DFT results

compound & method & remark & phonon entropy at room temperature [k_B per atom] & zero-point energy [meV/atom] \\
\hline
amorphous Si65Ca19B16 oxynitride with 38% N & r²SCAN+rVV10 & a learned potential made the glass & 1.62 & 104 \\
amorphous As28Sb10Te38Se24 & r²SCAN+rVV10 & a learned potential made the glass & 5.56 & 21.3 \\
amorphous Co55B22Fe18Sc5 & r2SCAN & a learned potential made the glass & 3.01 & 49.5 \\
amorphous SnO₂–In₂O₃–Al₂O₃–ZnO (58.6 mol% SnO₂, 17.2 mol% In₂O₃, 10.2 mol% Al₂O₃, 14 mol% ZnO) & r²SCAN+rVV10 & a learned potential made the glass & 2.38 & 69.0 \\
amorphous B₀.₅₈Si₀.₂₄Y₀.₁₈O₀.₇₆N₀.₅₇ & r²SCAN+rVV10 & a learned potential made the glass & 1.56 & 115 \\
amorphous Si71B29 oxide & r²SCAN+rVV10 & a learned potential made the glass; the cells have voids & 1.66 & 112 \\
amorphous Co₈₂Zr₁₈ (at.%) & r2SCAN & a learned potential made the glass & 3.85 & 33.2 \\
amorphous Si87Mg13 oxynitride with 66% N & r²SCAN+rVV10 & a learned potential made the glass & 1.38 & 106 \\
amorphous ZnO–SiO₂–WO₃ (58 mol% ZnO, 30 mol% SiO₂, 12 mol% WO₃) & r²SCAN+rVV10 & a learned potential made the glass & 2.43 & 77.3 \\
amorphous Co₆₅Nb₆B₂₉ (at.%) & r2SCAN & a learned potential made the glass & 2.74 & 54.7 \\
amorphous Hf74Sr26 oxide & r²SCAN+rVV10 & a learned potential made the glass & 2.65 & 63.0 \\
amorphous La₂O₃–MgO–HfO₂ (50.4 mol% La₂O₃, 34.6 mol% MgO, 15 mol% HfO₂) & r²SCAN+rVV10 & a learned potential made the glass & 2.92 & 54.0 \\
amorphous Sb47Se53 & r²SCAN+rVV10 & a learned potential made the glass & 5.47 & 21.2 \\
amorphous Ge₃₁As₂₂Se₂₁S₂₆ (at.%) & r²SCAN+rVV10 & a learned potential made the glass & 4.27 & 33.2 \\
amorphous In₂O₃–SiO₂–SnO₂–ZnO (38.9 mol% In₂O₃, 34.7 mol% SiO₂, 15.3 mol% SnO₂, 11.1 mol% ZnO) & r²SCAN+rVV10 & a learned potential made the glass & 2.41 & 73.3 \\
amorphous Si₀.₉B₀.₁O₀.₆₅N₀.₈₆ & r²SCAN+rVV10 & a learned potential made the glass & 1.30 & 112 \\
amorphous Ge₃₂As₂₄Te₄₄ (at.%) & r²SCAN+rVV10 & a learned potential made the glass & 5.24 & 23.2 \\
amorphous Co72P19B9 & r2SCAN & a learned potential made the glass & 3.13 & 46.2 \\
amorphous Si oxynitride with 5% N & r²SCAN+rVV10 & a learned potential made the glass; the cells have voids & 1.61 & 106 \\
amorphous Bi₂O₃–PbO (49.3 mol% Bi₂O₃, 50.7 mol% PbO) & r²SCAN+rVV10 & a learned potential made the glass; the cells have voids & 3.86 & 45.4 \\
amorphous Ge₃₆Te₆₄ (at.%) & r²SCAN+rVV10 & a learned potential made the glass & 5.63 & 20.3 \\
amorphous HfO₂–SiO₂–Al₂O₃ (47.7 mol% HfO₂, 38.6 mol% SiO₂, 13.6 mol% Al₂O₃) & r²SCAN+rVV10 & a learned potential made the glass & 2.00 & 85.4 \\
amorphous Al₂O₃–Ta₂O₅ (73 mol% Al₂O₃, 27 mol% Ta₂O₅) & r²SCAN+rVV10 & a learned potential made the glass & 1.85 & 85.0 \\
amorphous Co₆₃Ni₂₃Nb₁₄ (at.%) & r2SCAN & a learned potential made the glass & 3.70 & 34.9 \\